{"formula": "monoclinic cesium potassium rhenium sulfide CsKReS4", "sg": "P2_1/m", "xc": "r²SCAN+rVV10", "Cs-site Vzz [×10²¹ V/m²]": 2.61, "Cs quadrupolar asymmetry parameter ηQ": 0.92, "unsigned quadrupole coupling constant (QCC) of Cs [MHz]": 0.216, "highest-frequency Cs NQR line [MHz]": 0.042, "K-site Vzz [×10²¹ V/m²]": -1.26, "K quadrupolar asymmetry parameter ηQ": 0.78}
{"formula": "tetragonal FeNiPtCu intermetallic", "sg": "I-4m2", "xc": "r2SCAN meta-GGA", "Fe-site Vzz [×10²¹ V/m²]": -1.25, "Fe quadrupolar asymmetry parameter ηQ": 0.00, "Ni-site Vzz [×10²¹ V/m²]": 0.10, "Ni quadrupolar asymmetry parameter ηQ": 0.00, "unsigned quadrupole coupling constant (QCC) of Ni [MHz]": 0.408, "highest-frequency Ni NQR line [MHz]": 0.204}
{"formula": "monoclinic titanium nickel silicide Ti3Ni2Si4", "sg": "C2/m", "xc": "r2SCAN meta-GGA", "Ni-site Vzz [×10²¹ V/m²]": 1.77, "Ni quadrupolar asymmetry parameter ηQ": 0.97, "unsigned quadrupole coupling constant (QCC) of Ni [MHz]": 6.95, "highest-frequency Ni NQR line [MHz]": 3.99}
{"formula": "monoclinic silver chromium titanium sulfide AgCrTiS4", "sg": "Cm", "xc": "r2SCAN meta-GGA", "Ti-site Vzz [×10²¹ V/m²]": 1.06, "Ti quadrupolar asymmetry parameter ηQ": 0.91, "unsigned quadrupole coupling constant (QCC) of Ti [MHz]": 6.36, "highest-frequency Ti NQR line [MHz]": 1.24}
{"formula": "tetragonal magnesium nickel zinc boride Mg2Ni5ZnB2", "sg": "P4/mbm", "xc": "r2SCAN meta-GGA", "Mg-site Vzz [×10²¹ V/m²]": -0.41, "Mg quadrupolar asymmetry parameter ηQ": 0.70, "unsigned quadrupole coupling constant (QCC) of Mg [MHz]": 1.99, "highest-frequency Mg NQR line [MHz]": 0.553, "Zn-site Vzz [×10²¹ V/m²]": 0.34, "Zn quadrupolar asymmetry parameter ηQ": 0.00}
{"formula": "NaAu(SO4)2", "sg": "P21/c", "xc": "r2SCAN meta-GGA", "Na-site Vzz [×10²¹ V/m²]": -1.32, "Na quadrupolar asymmetry parameter ηQ": 0.87, "unsigned quadrupole coupling constant (QCC) of Na [MHz]": 3.33, "highest-frequency Na NQR line [MHz]": 1.86, "S-site Vzz [×10²¹ V/m²]": -5.64, "S quadrupolar asymmetry parameter ηQ": 0.63}
{"formula": "γ-zinc orthophosphate", "xc": "r2SCAN meta-GGA", "P-site Vzz [×10²¹ V/m²]": -0.88, "P quadrupolar asymmetry parameter ηQ": 0.54}
{"formula": "Ac2SnAt2", "sg": "R-3m", "xc": "r²SCAN+rVV10", "Ac-site Vzz [×10²¹ V/m²]": 3.09, "Ac quadrupolar asymmetry parameter ηQ": 0.00, "Sn-site Vzz [×10²¹ V/m²]": 0.75, "Sn quadrupolar asymmetry parameter ηQ": 0.00, "At-site Vzz [×10²¹ V/m²]": -1.52, "At quadrupolar asymmetry parameter ηQ": 0.00}
{"formula": "tetragonal sodium gallium bromide NaGa2Br3", "sg": "I4/mmm", "xc": "r²SCAN+rVV10", "Na-site Vzz [×10²¹ V/m²]": -0.59, "Na quadrupolar asymmetry parameter ηQ": 0.00, "unsigned quadrupole coupling constant (QCC) of Na [MHz]": 1.49, "highest-frequency Na NQR line [MHz]": 0.744, "Ga-site Vzz [×10²¹ V/m²]": 1.08, "Ga quadrupolar asymmetry parameter ηQ": 0.00}
{"formula": "cubic silver nickel sulfide AgNi2S4", "sg": "Fd-3m", "xc": "r2SCAN meta-GGA", "Ag-site Vzz [×10²¹ V/m²]": 0.00, "Ni-site Vzz [×10²¹ V/m²]": -0.37, "Ni quadrupolar asymmetry parameter ηQ": 0.00, "unsigned quadrupole coupling constant (QCC) of Ni [MHz]": 1.46, "highest-frequency Ni NQR line [MHz]": 0.730, "S-site Vzz [×10²¹ V/m²]": -0.37}
{"formula": "monoclinic Y3Ru2Zn4 intermetallic", "sg": "C2/m", "xc": "r2SCAN meta-GGA", "Ru-site Vzz [×10²¹ V/m²]": 6.55, "Ru quadrupolar asymmetry parameter ηQ": 0.09, "unsigned quadrupole coupling constant (QCC) of Ru [MHz]": 72.8, "highest-frequency Ru NQR line [MHz]": 21.8}
{"formula": "trigonal Rh3SeI7", "sg": "P3m1", "xc": "r²SCAN+rVV10", "Rh-site Vzz [×10²¹ V/m²]": -1.09, "Rh quadrupolar asymmetry parameter ηQ": 0.82, "Se-site Vzz [×10²¹ V/m²]": -8.97, "Se quadrupolar asymmetry parameter ηQ": 0.00}
{"formula": "cubic Cr4RhPd intermetallic", "sg": "F-43m", "xc": "r2SCAN meta-GGA", "Pd-site Vzz [×10²¹ V/m²]": -2.02, "Pd quadrupolar asymmetry parameter ηQ": 0.00, "unsigned quadrupole coupling constant (QCC) of Pd [MHz]": 32.2, "highest-frequency Pd NQR line [MHz]": 9.67}
{"formula": "monoclinic sodium tin selenide Na6Sn2Se7", "sg": "C2/c", "xc": "r²SCAN+rVV10", "Sn-site Vzz [×10²¹ V/m²]": 7.75, "Sn quadrupolar asymmetry parameter ηQ": 0.16}
{"formula": "Tl2MgMnCl6", "sg": "P21/c", "xc": "r²SCAN+U+rVV10", "Tl-site Vzz [×10²¹ V/m²]": 4.07, "Tl quadrupolar asymmetry parameter ηQ": 0.59, "Mg-site Vzz [×10²¹ V/m²]": 0.075, "Mg quadrupolar asymmetry parameter ηQ": 0.27, "unsigned quadrupole coupling constant (QCC) of Mg [MHz]": 0.360, "highest-frequency Mg NQR line [MHz]": 0.106}
{"formula": "monoclinic ordered Ba0.5Sr0.5Sn2", "sg": "P2/m", "xc": "r2SCAN meta-GGA", "Ba-site Vzz [×10²¹ V/m²]": 3.34, "Ba quadrupolar asymmetry parameter ηQ": 0.42, "unsigned quadrupole coupling constant (QCC) of Ba [MHz]": 19.1, "highest-frequency Ba NQR line [MHz]": 9.81, "Sr-site Vzz [×10²¹ V/m²]": 2.28, "Sr quadrupolar asymmetry parameter ηQ": 0.42}